MACE-MPA-0+D3(BJ) (machine-learned potential) run on AuGaF4 (space group Cmmm) (remark: doubtful: it relaxed to a cell whose proportions differ from the given one's by over 8%) finished: unit cell volume = 191.6 Å³, number of atoms in the cell = 12
GGA-PBEsol run on beta-NiAl finished: unit cell volume (2 atoms) = 23.46 Å³, volume per atom = 11.73 Å³
LDA run on Hf1 N1 (space group #194) finished: unit cell volume = 44.64 Å³, number of formula units Z = 2
r2SCAN+rVV10 run on Ru1 S1 Se1 (space group #198) finished: unit cell volume (12 atoms) = 193.8 Å³
PET-OMat-S (machine-learned potential) run on ordered NaLiS0.5Se0.5 (space group #99) finished: unit cell volume = 114.3 Å³, number of atoms in the cell = 6
GGA-PBEsol run on Ga2Te5 (space group I4/m) finished: unit cell volume = 422.6 Å³, number of formula units Z = 2
LDA run on B8 AlAs finished: unit cell volume (Z = 2) = 71.23 Å³
PET-OMat-S (machine-learned potential) run on BaAgIn2Ge (space group Imm2) finished: unit cell volume = 272.1 Å³, number of atoms in the cell = 10, volume per atom = 27.21 Å³